Calculated properties

* ZrMoSi2 in R-3m, #166: GGA-PBEsol softest optical mode frequency at q = 0 (negative if unstable) 148.2 1/cm
* SnGe2Si3N8 in Pm, #6, 15 GPa: optB88-vdW (remark: doubtful) orientationally averaged effective hole mass (harmonic average) 1.814 m0
* KAlW2O8 in P-3m1, #164: r²SCAN maximum zone-center phonon frequency without the nonanalytic correction 1048 1/cm, frequency of the most intense Raman mode in the 120–400 cm⁻¹ range 384 1/cm, Raman scattering efficiency of the strongest peak in the 120–400 cm⁻¹ range 108.5 10⁻⁹ per cm and steradian, Raman efficiency summed over all non-longitudinal modes between 120 and 400 cm⁻¹ 170.5 10⁻⁹ per cm and steradian, Raman area ratio A_peak/A_total (strongest peak within 120–400 cm⁻¹ over full spectrum) 30 %
* HgInO2 in P63/mmc, #194: SCAN V/N 16 Å3/atom
* Ga3AlN4 in I-42m: PET-OMAD-S (machine-learned potential) lattice thermal conductivity (κ_xx + κ_yy + κ_zz)/3 at room temperature 103.2 W/mK, lattice contribution to the thermal conductivity normal to the c axis at room temperature 105.1 W/mK, κ_ph ∥ c at room temperature 99.48 W/mK, κ_l,avg (300 K, no isotope scattering) 112.4 W/mK
* CdIBr in Pmmn, #59: r²SCAN, of the electrons alone, at long wavelengths refractive index anisotropy (Δn) 0.169, refr. index 2.079
* LiYW2O8 in P2/c: r²SCAN formation energy -2.7 eV atom⁻¹
* CaPt3S4 in Pm-3n, #223: r²SCAN+rVV10 density ρ 8.68 g/cm3, cohesive energy E_c 5.06 eV atom⁻¹, electronic DOS g(E_F) 0.032 per eV per atom
* Cs2BiH in Pnma, #62: G0W0 with spin-orbit coupling computed band gap 1.8 eV
* TaTiRu2 in P4/mmm, #123: r²SCAN V/N 15 Å3/atom
* HfIr in P4/mmm, #123: r²SCAN density ρ 17.83 g/cm3, energy relative to competing phases 97 meV atom⁻¹, cohesive energy E_c 7.70 eV atom⁻¹, electronic DOS g(E_F) 0.74 per eV per atom
* Al2SbP in R-3m, #166: DFT-LDA density of electronic states g(E) within roughly 0.2 eV on either side of the Fermi level 0.370 states/eV per atom, Fermi velocity averaged over the Fermi surface 8.696 10⁵ m/s
* LuThP2 in P4/mmm, #123: r²SCAN formation energy -1.7 eV atom⁻¹
* RbBiCl2F2 in P21/m: r²SCAN+rVV10 V/N 26 Å3/atom
* Pt6HgIn5 in P-6m2: r²SCAN+rVV10, from the Fermi surface average plasma frequency 5.18 eV
* HfB2O5 in I41/amd: DD-r²SCANH with spin-orbit coupling computed band gap 8.1 eV
* Ba2AlNbO6 in Fm-3m, #225, temperature: 600, doping: 21: r²SCAN's bands with HSE06's correction to the gap (with spin-orbit coupling) computed band gap with SOC (negative for band overlap) 4.46 eV
* HfSiC2 in P3m1, #156, under biaxial strain of +0.8% in the (0001) plane: GGA-PBEsol strain perpendicular to the (0001) plane -0.912 %
* LiNbCl6 in R-3, #148: the Bethe-Salpeter equation (on r²SCAN's bands) lowest singlet exciton binding energy from the Bethe–Salpeter equation 1.435 eV, energy of the first bright exciton relative to the lowest singlet exciton 439 meV, total oscillator strength of the first bright excitonic transition 0.29 per nm³, energy of the lowest singlet exciton relative to the lowest triplet 268.2 meV
* Rb8Sb2O9 in P-1, #2: r²SCAN density ρ 3.99 g/cm3, cohesive energy E_c 3.51 eV atom⁻¹
* Al2AsP in P-4m2, 3 + 3 superlattice: GGA-PBEsol lattice thermal conductivity (κ_xx + κ_yy + κ_zz)/3 at room temperature 34.57 W/mK, lattice contribution to the thermal conductivity normal to the c axis at room temperature 41.44 W/mK, κ_ph ∥ c at room temperature 20.83 W/mK, κ_l,avg (300 K, no isotope scattering) 34.57 W/mK
* antiperovskite Co3ZnN: r²SCAN largest atom-resolved magnetic moment 1.18 μ_B, net magnetization 0.81 T, abs((N_↑ − N_↓)/(N_↑ + N_↓)) at E_F 35 %, min(E_non-FM) − E_FM 42 meV per magnetic atom
* Bi2MgS4 in R-3m, #166: HSE06+D3 formation energy -0.7 eV atom⁻¹
* CsRh2AsP in I4mm, (001) surface, another cut: GGA-PBE surface energy 0.4 J m-2
* ZnAl2SnN4 in I-4, #82: DD-RSH-CAM with spin-orbit coupling computed band gap 3.6 eV
* Hg2SnF4 in I4/m, #87: r²SCAN+rVV10 with independent particles and HSE06's gap, at long wavelengths zero-frequency birefringence at the independent-particle level 0.363, independent-particle refractive index in the long-wavelength limit 2.09
* Nowotny–Juza LiZnN: diffusion Monte Carlo on cohesion (with LDA's fixed nodes) DMC cohesive energy 3.00 eV atom⁻¹
* RbLaTiO4 in P4/nmm, #129: HSE computed minimum direct band gap 4.21 eV
* CsMnCl4 in R-3, #148: PBE+U density ρ 2.75 g/cm3
* In3PAsSb in Pm, #6, neutral phosphorus on the indium site (P_In) (site 1 of 6), 24-atom supercell, referenced to the pure elements: PET-OMAD-S (machine-learned potential) energy of formation 1.5 eV
* zinc-blende AlAs in F-43m, #216, under biaxial strain of -0.75% in the (110) plane: GGA-PBEsol computed E_g (direct) 1.899 eV [experiment: unstrained AlAs (cubic, F-43m): smallest direct gap 2.95 eV]
* Na3BiO4 in P2/c, #13: HSE net spin moment 0.0 μB/atom